Simulation summary

Within DFT-r2SCAN, hexagonal Sc3Rh2PdGa3 (P-62m) is found to have an E_hull of 33 meV per atom, a cohesion energy of 4.85 eV per atom, a N(EF) of 0.60 per eV per atom, a bare linear specific-heat coefficient γb of 12.69 mJ/(mol K²) and a crystal density of 7.18 g/cm³.
tetragonal CaB4 (P4/mbm) was studied in DFT-r2SCAN, where its E_hull equals 0.0 meV per atom, its cohesion energy equals 5.84 eV per atom, its N(EF) equals 0.13 per eV per atom, its bare linear specific-heat coefficient γb equals 1.55 mJ/(mol K²) and its crystal density equals 2.65 g/cm³.
TiAu3Al (Pm-3m) was studied in DFT-r2SCAN, where its E_hull equals 83 meV per atom, its cohesion energy equals 4.09 eV per atom, its N(EF) equals 0.59 per eV per atom, its bare linear specific-heat coefficient γb equals 6.95 mJ/(mol K²), its crystal density equals 12.99 g/cm³ and its formation energy with SOC equals -0.408 eV per atom.
Within DFT-r2SCAN, tetragonal Cs3Li2F6 (I4/mmm) is found to have an E_hull of 80 meV per atom, a cohesion energy of 3.63 eV per atom, a N(EF) of 0.40 per eV per atom, a bare linear specific-heat coefficient γb of 10.3 mJ/(mol K²) and a crystal density of 4.26 g/cm³.
Within DFT-r2SCAN, tetragonal TaNbNi14 (P4/mmm) is found to have an E_hull of 33 meV per atom, a cohesion energy of 5.09 eV per atom, a N(EF) of 0.75 per eV per atom, a bare linear specific-heat coefficient γb of 28.2 mJ/(mol K²), a crystal density of 10.06 g/cm³ and a formation energy with SOC of -0.124 eV per atom.
Within DFT-r2SCAN, cubic ZrNiRuIn (F-43m) is found to have an E_hull of 80 meV per atom, a cohesion energy of 5.16 eV per atom, a N(EF) of 0.59 per eV per atom, a bare linear specific-heat coefficient γb of 5.60 mJ/(mol K²) and a crystal density of 9.32 g/cm³.
Within DFT-r2SCAN, monoclinic Co3Ni7 (C2/m) is found to have an E_hull of 18 meV per atom, a cohesion energy of 4.67 eV per atom, a N(EF) of 0.89 per eV per atom, a bare linear specific-heat coefficient γb of 21.0 mJ/(mol K²) and a crystal density of 9.21 g/cm³.
Within DFT-r2SCAN, tetragonal Hf2FeIr2CuGa2 (P-4m2) is found to have an E_hull of 117 meV per atom, a cohesion energy of 5.73 eV per atom, a N(EF) of 0.50 per eV per atom, a bare linear specific-heat coefficient γb of 9.36 mJ/(mol K²), a crystal density of 13.73 g/cm³ and a formation energy with SOC of -0.575 eV per atom.